According to PET-OMat-S (machine-learned potential), Al1 Hf2 Pt2 Sb1 (I-42d, tetragonal) has a volume of the conventional unit cell (24 atoms) of 497.5 Å³.